DFT results

crystal; theory; result
Pm-3m TiIr3(100) on Pm-3m Ti3AlN(100); r2SCAN+rVV10; "work of separation per unit area 5.18 J m-2; shortest film–substrate distance 2.45 Å; Φ(TiIr3) − Φ(Ti3AlN) 0.980 eV"
Ag (111)/CuAl2-type Ni2B (112); r2SCAN+rVV10; "interface separation energy 2.73 J m-2; work of adhesion (limited to the metal's work of cohesion) 2.48 J m-2; contact angle (CA) 0 deg; interfacial distance 1.75 Å"